crystal; symmetry; method; total spin moment [μB/formula unit]
Fe2ZnCl8; #12; r²SCAN+U+rVV10; 0.00